Compound, Space group, Functional, Lattice strain on going from bulk to free-standing monolayer [%], Stacking period per layer in the parent crystal [angstrom], Shortest interlayer contact distance d_min [angstrom]
BiSb2Te4, R-3m, r2SCAN+rVV10, -1.1, 13.05, 3.65